Computed values

tantalum titanium oxide (Ta₃TiO₈) (No. 121)
functional: PBEsol
remark: another spin order may be lower
net magnetic moment: 2.99 μB per formula unit